At the r²SCAN+rVV10 level, Cs2SnP2Se6 (space group P21/c) shows a mean electron effective mass of 1.50 m_e.

At the r2SCAN level, a disordered solid solution of Pd0.75Rh0.25Si (space group Pnma) shows a formation energy of -0.6 eV/atom.